compound & space group & case & functional & remark & result & measured \\
\hline
Mo$_{2}$AsP & Pmm2 & - & DFT-r2SCAN & - & heat of formation -0.48 eV/atom & - \\
UC₁₀O₂N₂H₁₀Cl₄ & P1̄, no. 2 & - & r2SCAN+rVV10 & - & energy above the ground-state hull 181 meV atom⁻¹; cohesive energy E$_{c}$ 4.99 eV/atom; ρ$_{calc}$ 2.60 g/cm³; formation enthalpy with spin-orbit coupling -0.613 eV/atom & - \\
Mg4SnGe & R-3m & electrons & HSE06 with spin–orbit coupling & - & S (300 K, doping 1e+18 cm⁻³) -260 μV K⁻¹; S (300 K, doping 1e+19 cm⁻³) -244 μV K⁻¹; S (300 K, doping 1e+20 cm⁻³) -106 μV K⁻¹; S (300 K, doping 1e+21 cm⁻³) -42 μV K⁻¹ & - \\
monoclinic yttrium niobate & - & sheared by +3.38% between the [100] and [010] axes & r2SCANh & - & theoretical band gap E$_{g}$ 5.07 eV & unstrained YNbO4 (C2/c): band gap 4.1 eV \\
Ba2Au4In2Al & I4/mmm & - & DFT-r2SCAN & - & magnitude of e²qQ/h at the In site 2.61 MHz; highest In NQR frequency 0.436 MHz; EFG tensor eigenvalue V$_{zz}$ for Al 3.64 ×10²¹ V/m²; Al quadrupolar asymmetry parameter η$_{Q}$ 0.00; magnitude of e²qQ/h at the Al site 12.9 MHz; highest Al NQR frequency 3.88 MHz & - \\
TbErAg2Se4 & Cmm2 & Ag vacancy & r2SCAN with HSE06 band edges & 4f levels left out & ε(0/-) − E$_{v}$ 0.02 eV; E$_{c}$ − ε(0/-) 1.80 eV & - \\
Sc4PAs3 & Cmmm & -3% uniaxial strain along [010] & r2SCAN-L & - & DOS near E$_{F}$ (about ±0.2 eV) 0.117 states/eV per atom & - \\
YCrF$_{6}$ & C2/m & - & r2SCAN+U+rVV10 shifted to the HSE06 gap & - & photon energy at which the direct absorption coefficient reaches 1 μm⁻¹ 6.02 eV; theoretical onset–gap separation (E$_{onset}$ − E$_{gap}$) 0.24 eV; photon energy at which the direct absorption coefficient reaches 10 μm⁻¹ 8.24 eV; direct absorption coefficient at 589 nm 0.00 per μm; limiting efficiency of a 0.5-micrometre-thick solar cell based on the direct absorption spectrum 0.0 % & - \\
Eu$_{2}$(CN$_{2}$)Cl$_{2}$ & C2/m & for T = 600 K & DFT-r2SCAN & - & lattice thermal conductivity κ$_{L}$ 1.8 W/m-K; monoisotopic lattice thermal conductivity 1.8 W/m-K; lattice thermal conductivity including grain-boundary scattering (100 nm grains) 1.4 W/m-K; phonon thermal diffusivity D$_{ph}$ 0.97 mm²/s; volumetric specific heat at constant volume 1.83 MJ/(m³ K); heat-capacity-weighted anharmonic phonon linewidth as a percentage of frequency 5.7 & - \\
Sb$_{57}$Se$_{43}$ glass & - & - & r2SCAN+rVV10 & a learned potential made the glass; this method failed its lab check; its conductivities tend to be low & thermal conductivity at 600 K from Allen-Feldman theory 0.178 W/m-K & - \\
K$_{2}$B$_{4}$O$_{5}$(OH)$_{4}$·H$_{2}$O & P-1 & - & r2SCAN shifted to the HSE06 gap & - & real part of the refractive index at 589 nm with the electric field 52° off the a axis 1.49; principal refractive index at 589 nm (axis inclined 28° to c) 1.51; real part of the refractive index at 589 nm with the electric field 44° off the a axis 1.54 & - \\
Bi$_{2}$TeO$_{5}$ & P2$_{1}$/c & - & DFT-r2SCAN & - & K/μ 1.71; P-wave velocity V$_{P}$ 2.94 km s⁻¹; shear sound velocity 1.68 km s⁻¹; mean sound velocity v$_{m}$ 1.87 km s⁻¹; Debye temp. 217 K; minimum lattice thermal conductivity 0.54 W/m-K & - \\